Computed values

PET-OMAD-S (machine-learned potential) gives B3 zinc(II) oxide a G_VRH of 38.50 GPa, a VRH Young's modulus of 106.0 GPa, an elastic stiffness c11 of 169.3 GPa, an elastic stiffness c12 of 129.8 GPa, an elastic stiffness c44 of 60.05 GPa and a Poisson's ratio (Voigt–Reuss–Hill average) of 0.376. In experiments on ZnO (hexagonal, P63mc), the Young's modulus is 122 GPa (polycrystal, 293 K). In experiments on ZnO (wurtzite, P63mc), the shear modulus is 46 GPa (single crystal, average computed from measured stiffnesses) and the Poisson's ratio is 0.353 (Voigt average from measured single-crystal stiffnesses).